DFT results

[r²SCAN+U] Fe2V3O8 (Cmc21): density ρ = 4.74 g cm⁻³
[DFT (r2SCAN)] orthorhombic AgCuSn2S4 (Fmm2): average interband contribution to Im(ε) in the 800–2500 nm range = 4.5
[DFT (r2SCAN)] tetragonal Ra3In2O5F2 (I4/mmm): formation energy relative to the convex hull = 0.0 meV/atom, cohesive energy of the solid = 4.80 eV per atom, density ρ = 8.12 g cm⁻³, DFT+SOC formation energy = -2.706 eV per atom
[HSE06 + spin-orbit coupling] monoclinic Sr2Zn2As3 (C2/m), holes: Seebeck coefficient at room temperature and a carrier concentration of 1e+18 cm⁻³ = 488 uV/K, Seebeck coefficient at room temperature and a carrier concentration of 1e+19 cm⁻³ = 291 uV/K, Seebeck coefficient at room temperature and a carrier concentration of 1e+20 cm⁻³ = 102 uV/K, Seebeck coefficient at room temperature and a carrier concentration of 1e+21 cm⁻³ = 3 uV/K
[r²SCAN+rVV10 shifted to the HSE06 gap] Gd4CoCl5 (C2/m): calculated energy difference ΔE (absorption onset minus band gap) = 0.58 eV, direct-transition absorption onset at α = 10 × 10⁴ cm⁻¹ = 1.65 eV, 589 nm absorption coefficient due to k-conserving transitions = 18 per μm, theoretical maximum power conversion efficiency of a 0.5 μm thick solar cell from direct absorption = 12.7 %
[hybrid DFT (HSE06)] monoclinic Ti8CN2 (C2/m): calculated band gap = 0.00 eV
[r²SCAN+rVV10] monoclinic ordered Bi2Te1.5Se1.5 (Cm): upper limit of the phonon spectrum = 166 cm-1, ωLO,max at Γ = 165 cm-1, mean phonon frequency = 91 cm-1, TD derived from the average phonon frequency = 175 K, width of the largest phonon bandgap = 0 cm-1, energy of zero-point lattice vibrations = 17.0 meV/atom
[HSE06 + spin-orbit coupling] Hg0.125Zn0.875Se0.625Te0.375/In0.0625Al0.1875Ga0.75As0.375P0.0625Sb0.5625 on InP(110): band offset VBM(Hg0.125Zn0.875Se0.625Te0.375) − VBM(In0.0625Al0.1875Ga0.75As0.375P0.0625Sb0.5625) = -0.746 eV, calculated bandgap of Hg0.125Zn0.875Se0.625Te0.375 = 1.499 eV, calculated bandgap of In0.0625Al0.1875Ga0.75As0.375P0.0625Sb0.5625 = 0.972 eV
[DFT (PBEsol)] trigonal Ca3STe2 (P-3m1): volume per atom = 28.0 Å³/atom
[DFT (r2SCAN)] orthorhombic TmPdGe (Imm2): bulk modulus = 115 GPa
[DFT (r2SCAN)] wurtz-kesterite Li2ZnSnS4: single-crystal elastic constant C46 = -0.5 GPa
[hybrid DFT (HSE06)] Zr3SiN (Cmcm), (100) surface, 6.9 Å film (remark: doubtful: it includes the strain energy of another functional's geometry): surface energy = 2.41 J/m²